DFT results

MACE-MPA-0 (machine-learned potential) predicts that Ag3BiSe4 (Fmm2) has a volume of the conventional unit cell of 926.0 Å³ and a number of atoms in the cell of 32. r²SCAN gives Si8O17 (Pmm2) a volume of the conventional unit cell of 1687 Å³, a number of atoms in the cell of 75 and a volume per atom of 22.49 Å³. GGA-PBE gives rhombohedral CrNbCN (#160) a volume of the conventional unit cell (hexagonal axes, 12 atoms) of 120.6 Å³. GGA-PBEsol gives hexagonal MoWN2 (#187) a volume of the conventional unit cell (8 atoms) of 80.21 Å³. LDA predicts that ScAlN2 (P-6m2) has a volume of the conventional unit cell of 45.52 Å³ and a number of atoms in the cell of 4. GGA-PBEsol predicts that cubic NiLiF3 (#221) (remark: doubtful) has a volume of the conventional unit cell (Z = 1) of 57.33 Å³. r²SCAN gives orthorhombic BaYPd2Al4 (#38) a volume of the conventional unit cell (16 atoms) of 349.1 Å³. r2SCAN+rVV10 predicts that tetragonal Ga2AlSb3 (#119) has a volume of the conventional unit cell of 344.3 Å³, a number of formula units Z of 2 and a volume per atom of 28.69 Å³. GGA-PBEsol predicts that CoPt2Cu (R3m) has a volume of the conventional unit cell (hexagonal axes, 12 atoms) of 159.3 Å³ and a volume per atom of 13.28 Å³. PBE+D3(BJ) gives monoclinic Bi2Sb2Se3Te2S (#6) a volume of the conventional unit cell of 283.9 Å³ and a number of atoms in the cell of 10. r²SCAN predicts that tetragonal BaZn2AgGa (#107) has a volume of the conventional unit cell of 226.0 Å³ and a number of formula units Z of 2. r²SCAN gives tetragonal LaRu2B2 (#139) a volume of the conventional unit cell (Z = 2) of 160.8 Å³. MACE-MPA-0 (machine-learned potential) predicts that rock salt LuBi (#225) has a volume of the conventional unit cell of 239.2 Å³, a number of formula units Z of 4 and a volume per atom of 29.90 Å³. r2SCAN+rVV10 gives hexagonal K3TaSe5 (#176) a volume of the conventional unit cell (18 atoms) of 494.8 Å³. r²SCAN gives τ4-FeAl3Si2 (#60) a volume of the conventional unit cell of 341.3 Å³ and a number of formula units Z of 4. SCAN gives KSr2AsI2 (P-6m2) a volume of the conventional unit cell (6 atoms) of 228.9 Å³. r2SCAN0 predicts that lithiophilite (LiMnPO4) has a volume of the conventional unit cell (Z = 4) of 296.0 Å³ and a volume per atom of 10.57 Å³. LDA gives Sr2MgAlIn2 (P1) a volume of the conventional unit cell (6 atoms) of 161.8 Å³. MACE-MPA-0 (machine-learned potential) gives cubic BaVO3 (#221) a volume of the conventional unit cell (5 atoms) of 64.39 Å³. PET-OMAD-S (machine-learned potential) gives orthorhombic ZrTi2VGe4 (#47) a volume of the conventional unit cell of 127.4 Å³ and a number of formula units Z of 1. r2SCAN+rVV10 predicts that monoclinic LiBaPmSe3 (#11) has a volume of the conventional unit cell (12 atoms) of 342.4 Å³ and a volume per atom of 28.53 Å³. r²SCAN gives rhombohedral Li2Dy3Mg4Ge5 (#166) a volume of the conventional unit cell (hexagonal axes, Z = 3) of 916.9 Å³ and a volume per atom of 21.83 Å³. r²SCAN gives orthorhombic CoGaAl (#63) a volume of the conventional unit cell (72 atoms) of 1050 Å³. r²SCAN gives FeTa2O6 (P42/mnm) a volume of the conventional unit cell (18 atoms) of 207.7 Å³. r2SCAN+rVV10 gives tetragonal Lu2OsIn (#123) a volume of the conventional unit cell of 84.80 Å³ and a number of formula units Z of 1. GGA-PBEsol predicts that hexagonal ZnS (#186) has a volume of the conventional unit cell of 614.3 Å³, a number of atoms in the cell of 32 and a volume per atom of 19.20 Å³. PET-OMAD-S (machine-learned potential) gives orthorhombic ScPb2NbO6 (#38) a volume of the conventional unit cell of 274.2 Å³, a number of atoms in the cell of 20 and a volume per atom of 13.71 Å³. GGA-PBEsol predicts that orthorhombic TaPt (#51) has a volume of the conventional unit cell (4 atoms) of 63.77 Å³. r²SCAN gives NiAs-type PtSb a volume of the conventional unit cell of 83.58 Å³ and a number of atoms in the cell of 4. r²SCAN predicts that K2Mg(CO3)2 (R-3m) has a volume of the conventional unit cell (hexagonal axes, Z = 3) of 395.3 Å³. r2SCAN+U+rVV10 gives Rb2MnTiCl6 (C2/m) a volume of the conventional unit cell (Z = 2) of 522.0 Å³ and a volume per atom of 26.10 Å³. r²SCAN gives tetragonal NpPt2Si2 (#129) a volume of the conventional unit cell of 175.4 Å³ and a number of atoms in the cell of 10.